Computed values

We ran r²SCAN on the Ni_Cu defect (8-fold site) in Ag5Cu4 [I4/mmm] (x_Ni = 6.25%) and found that its average DOS within approximately ±0.4 eV of the Fermi level is 0.318 states/eV per atom. When Cu6ZnAl5 [Immm] is calculated with r²SCAN, the electric field gradient V_zz at Zn is -0.46 ×10²¹ V/m², the (V_xx − V_yy)/V_zz at the Zn site is 0.68, the magnitude of C_Q(Zn) is 1.35 MHz and the highest Zn NQR frequency is 0.378 MHz. We ran r2SCAN+rVV10 on Sn3SeS2 [Immm] and found that its calculated density is 5.52 g/cm3. We ran r²SCAN on Ta4InSnB4 [P-6m2] and found that its calculated electronic band gap is 0.00 eV. We ran r²SCAN on Ta5W3 [P4/mmm] and found that its formation energy per atom is -0.08 eV atom⁻¹. We ran r²SCAN on LaAu2As2 [Cmcm] and found that its electric field gradient V_zz at La is 0.52 ×10²¹ V/m², its magnitude of C_Q(La) is 2.61 MHz and its highest La NQR frequency is 0.558 MHz. We ran HSE06 on SrPbAlTaO6 [F-43m] and found that its calculated minimum vertical gap between the valence and conduction bands is 5.16 eV and its calculated band-gap energy (incl. SOC) is 4.34 eV. We ran r2SCAN+rVV10 on Ag2GaSe3 [Cc] and found that its E_F-referenced center of mass of the occupied Se 4p partial DOS is -2.80 eV. When K3In3RhO8 [R-3m] is calculated with r²SCAN, the μ_0M is 0.052 T. When TlPuSe4 [P4/nbm] is calculated with HSE06, the calculated minimum vertical gap between the valence and conduction bands is 1.74 eV. When Sr2TaVO6 [I4/m] is calculated with HSE06, the largest magnitude of the magnetisation integrated over one V-centred atomic sphere is 1.49 μB. We ran r²SCAN on GdCuSi2 [Cmcm] and found that its average volume per atom is 17.1 Å³ per atom. When C24H24CuN6O8S2 [P-1] is calculated with r2SCAN+rVV10, the electric field gradient V_zz at Cu is -15.7 ×10²¹ V/m², the (V_xx − V_yy)/V_zz at the Cu site is 0.47, the magnitude of C_Q(Cu) is 83.5 MHz, the highest Cu NQR frequency is 43.2 MHz, the electric field gradient V_zz at S is -1.79 ×10²¹ V/m² and the (V_xx − V_yy)/V_zz at the S site is 0.69. When the neutral Ar_i defect in ZrRh5Si [P4/mmm] (supercell of 28 atoms) is calculated with r²SCAN, the maximum host-atom displacement is 2.690 Å. We ran r²SCAN on Pd5SbTe [P4/mmm] and found that its 4d-projected local density of states at the Fermi level per eV per palladium atom is 0.43, its 5s-projected local density of states at the Fermi level per eV per antimony atom is 0.11, its 5p-projected local density of states at the Fermi level per eV per antimony atom is 0.71, its 5s-projected local density of states at the Fermi level per eV per tellurium atom is 0.11 and its 5p-projected local density of states at the Fermi level per eV per tellurium atom is 0.47. We ran PET-MAD-S 1.6 (machine-learned potential) on RhAu3Cu4 [C2/m] (remark: without LO-TO splitting) and found that its highest optical phonon frequency at Γ is 208 cm-1. We ran r²SCAN on La2RhIrB2N2 [P-4m2] and found that its (V_xx − V_yy)/V_zz at the B site is 0.15, its electric field gradient V_zz at N is -0.85 ×10²¹ V/m² and its (V_xx − V_yy)/V_zz at the N site is 0.35. We ran r2SCAN+rVV10 with HSE06 band edges on the Dy_Cd defect in Cd2SnSiAs4 [I-4] (Wyckoff 2c, x = 0, y = 0.5, z = 0.25, in the chemical potential limit that most favors the defect) and found that its energy of formation for net charge +1 with the electron chemical potential at the VBM is 1.11 eV, its energy of formation for net charge 0 with the electron chemical potential at the VBM is 2.01 eV and its energy of formation for net charge -1 with the electron chemical potential at the VBM is 3.70 eV. We ran r²SCAN on Ta3Nb2Fe2 [I4/mmm] and found that its largest spin magnetic moment in an atom-centered sphere is 1.73 μB. We ran r²SCAN on LuPdGe [Imm2] and found that its ρλ product along the least favorable axis is 47.4 ×10⁻¹⁶ Ω m². We ran r2SCAN+rVV10 on Pnma SrRuO3(010) on top of I-42d CuBSe2(101) (remark: this method failed a lab check: work of separation) and found that its work of separation is 1.31 J/m². We ran r²SCAN on CoFe2Te3 (001) [Pmmn] and found that its surface ionization potential is 4.84 eV. We ran r²SCAN on CoIrTe6 [R-3] and found that its reflectance trough wavelength is 430 nm and its R at the reflectance dip is 56 %. We ran r2SCAN shifted to the HSE06 gap on Gd(HF)(BF4)2F [P21/m] and found that its refractive index extrapolated to infinite wavelength is 1.38, its electronic dielectric constant is 1.91, its index of refraction at 589 nm is 1.39, its long-wavelength birefringence is 0.008, its birefringence (λ = 589 nm) is 0.008 and its Abbe value is 150.